Computed values

crystal  symmetry  functional  remark  result
AlCuOSe  P4/nmm, No. 129  r²SCAN + SOC  The undoped crystal's own electrons and holes change the coefficient by 10 μV/K or more up to 10²¹ per cm³ at 300 K, up to 10²¹ at 600 K and up to 10²¹ at 900 K, and the second set's often at heavier doping and lower temperature too. Those values hang on the overlap, and on giving electrons and holes the same relaxation time. r2SCAN can close a real gap. HSE06 gives these bands no gap  undoped Seebeck coefficient α at 600 K (scattering rate ∝ DOS) -20 μV/K; undoped Seebeck coefficient α at 900 K (scattering rate ∝ DOS) -31 μV/K
CaAl2Si2-type Mg<sub>2</sub>BaAs<sub>2</sub>  P-3m1, No. 164  r²SCAN + SOC  -  undoped Seebeck coefficient α at 900 K (scattering rate ∝ DOS) -195 μV/K